Computed values

Li9Mg3Zn2 in Immm was studied in r²SCAN+rVV10, where its volume of the conventional unit cell (28 atoms) equals 517.4 Å³.
Within r2SCAN, Y2Pt3Si in Cmce, orthorhombic is found to have a volume of the conventional unit cell (48 atoms) of 922.1 Å³ and a volume per atom of 19.21 Å³.